Simulation summary

zinc-blende tantalum nitride was studied in PBEsol, where its cell volume (8 atoms) equals 105.0 Å³.

Ti2TaW3 [P3m1] was studied in PBEsol, where its cell volume (Z = 1) equals 95.97 Å³.